First-principles data

According to r²SCAN, Cu4Au4Ge (I4/mmm, tetragonal) has a N(E_F) of 0.28 per eV per atom. At the r²SCAN level, V8Al7 (P42/mnm, tetragonal) shows a N(E_F) of 0.70 per eV per atom. According to r²SCAN, Ag6PtF12 (R-3, rhombohedral) has a N(E_F) of 0.39 per eV per atom. At the r²SCAN+rVV10 level, Hg2ReF6 (Cmmm) shows a N(E_F) of 0.15 per eV per atom. According to r²SCAN, Rh7Ir4Pt (P-1) has a N(E_F) of 1.08 per eV per atom. According to r²SCAN, Ti3Nb3Au (P-1, triclinic) has a N(E_F) of 1.03 per eV per atom. According to r²SCAN, Ni2PdGe4 (R-3m, rhombohedral) has a N(E_F) of 0.30 per eV per atom. At the r²SCAN level, Mn2PtAu4 (C2/m, monoclinic) shows a N(E_F) of 0.31 per eV per atom. At the r²SCAN level, YIr2Al9 (I41/amd, tetragonal) shows a N(E_F) of 0.35 per eV per atom. At the r²SCAN level, NbPt9In2 (P4/mmm, tetragonal) shows a N(E_F) of 0.38 per eV per atom. At the r²SCAN level, Mg2TaNb3N6 (C2/m) shows a N(E_F) of 0.093 per eV per atom. At the r²SCAN level, CaPd6Zn5 (Cmmm, orthorhombic) shows a N(E_F) of 0.23 per eV per atom. According to r²SCAN, Sc4CoGa12 (Im-3m, cubic) has a N(E_F) of 0.25 per eV per atom. According to r²SCAN, Ca3Cu2Si3 (Cmcm, orthorhombic) has a N(E_F) of 0.43 per eV per atom. According to r²SCAN, Ni2RhSn4 (R-3m, rhombohedral) has a N(E_F) of 0.37 per eV per atom. At the r²SCAN+rVV10 level, Ba4GaI2Br (P2/m) shows a N(E_F) of 0.37 per eV per atom.